HSE06 hybrid DFT gives LiBeN (R3m, #160) a calculated minimum direct energy gap of 4.09 eV.